Simulation summary

A neutral copper vacancy defect in AlCuSi₂P₄ (space group I4̄) (under copper-rich conditions) was studied in r2SCAN meta-GGA, where its formation enthalpy equals 1.91 eV.